compound, space group, system, theory, "τ_4ph⁻¹/τ_tot⁻¹ for heat-carrying modes (r2SCAN-BTE, T = 300 K) [%]", "Λ at κ_cum/κ_L = 0.5 (r2SCAN phonon BTE, 300 K) [nm]"
Gd4AsSe3, "R-3m, #166", temperature: 300, r2SCAN meta-GGA, 15.9, 193.7